Simulation summary

## La2IrPtIn4 (Amm2)
r²SCAN results
unit-cell volume: 377.4 Å³
number of formula units Z: 2

## Co3Pd4Ni (Pmm2)
EAM (force field) results
unit cell volume (8 atoms): 105.3 Å³

## orthorhombic RhCu5 (Cmmm, orthorhombic)
r²SCAN results
volume of the unit cell: 142.8 Å³
number of atoms in the cell: 12

## orthorhombic CH3Cl (Cmc21, orthorhombic)
r2SCAN+D3(BJ) results
unit cell volume (20 atoms): 228.4 Å³

## tetragonal Rb2NaGdCl6 (I4/m, tetragonal)
r2SCAN+rVV10 results
unit cell volume (20 atoms): 584.4 Å³
volume per atom: 29.22 Å³

## orthorhombic NdTeF (Cmme, orthorhombic)
SevenNet-0 (machine-learned potential) results
volume of the unit cell: 272.2 Å³
number of atoms in the cell: 12
volume per atom: 22.68 Å³

## chalcopyrite zinc silicon arsenide (I-42d, tetragonal)
r²SCAN results
unit cell volume (16 atoms): 343.4 Å³

## trigonal Mg3ZrCo8 (P3m1, trigonal)
r²SCAN results
cell volume: 160.6 Å³
number of atoms in the cell: 12